Simulation summary

Formula & Symmetry & Functional & Remark & Result \\
\hline
triclinic C$_{14}$H$_{20}$MnN$_{2}$O$_{10}$ & #2 & vdW-DF2 & - & conventional cell volume (47 atoms) 443.4 Å³ \\
hexagonal SnPdSc & #189 & r2SCAN & - & conventional cell volume (Z = 3) 175.6 Å³; volume per atom 19.51 Å³ \\
orthorhombic TlAgSe & #62 & r²SCAN+SOC & - & cell volume (12 atoms) 295.7 Å³ \\
Ti4Mg3 & P6/mmm & PET-MAD-S 1.6 (machine-learned potential) & - & cell volume V 129.9 Å³; number of atoms in the cell 7 \\
tetragonal GaMnV & #107 & PBEsol & - & cell volume V 73.92 Å³; number of atoms in the cell 6 \\
tetragonal V$_{2}$TiSb & #131 & SevenNet-0 (machine-learned potential) & - & unit-cell volume (8 atoms) 124.8 Å³ \\
monoclinic AlCdSbTe & #9 & r²SCAN+rVV10 & - & cell volume 506.7 Å³; number of atoms in the cell 16 \\
orthorhombic Co$_{2}$VB$_{4}$ & #71 & r2SCAN & - & cell volume V (Z = 2) 107.5 Å³ \\
Ag$_2$CoMnO$_4$ & I$\bar{4}$m2 & PBEsol & - & unit-cell volume (Z = 2) 176.3 Å³; volume per atom 11.02 Å³ \\
monoclinic Ni$_{4}$Co$_{3}$Hf$_{2}$ & #12 & PET-OMat-S (machine-learned potential) & - & unit cell volume 228.0 Å³; number of atoms in the cell 18 \\
orthorhombic SnGeSi$_{4}$ & #20 & LDA & doubtful: it relaxed to a cell whose proportions differ from the given one's by over 8% & unit cell volume (24 atoms) 531.8 Å³ \\
orthorhombic Al$_{5}$InAs$_{6}$ & #25 & r2SCAN & - & unit cell volume (12 atoms) 284.5 Å³; volume per atom 23.71 Å³ \\
monoclinic PtMnSi$_{2}$ & #4 & PBEsol & - & cell volume (8 atoms) 102.9 Å³ \\
tetragonal InCd$_{2}$AgS$_{4}$ & #121 & r²SCAN+rVV10 & - & cell volume (Z = 2) 394.3 Å³; volume per atom 24.64 Å³ \\
orthorhombic Ga$_{4}$Ta$_{2}$ScYAs$_{4}$ & #21 & PBE & - & conventional cell volume (24 atoms) 432.0 Å³ \\
tetragonal Ga$_{2}$Co & #123 & PBE & - & cell volume 43.95 Å³; number of atoms in the cell 3 \\